Calculations on CoNi2Pd3 (space group Pmmn) with DFT-r2SCAN yield a DOS at EF of 0.68 per eV per atom.

Calculations on Hf2RhAu (space group P4/mmm) with DFT-r2SCAN yield a DOS at EF of 0.77 per eV per atom.

Calculations on Ba2AgTe4 (space group P-4m2) with r²SCAN+rVV10 yield a DOS at EF of 0.40 per eV per atom.

With DFT-r2SCAN, we obtain for Sc2Rh4Ga3 (space group C2/m) a DOS at EF of 0.25 per eV per atom.